{"compound": "orthorhombic CuTe", "method": "r2SCAN", "reflectance contrast between polarisations at 555 nm [points]": 69}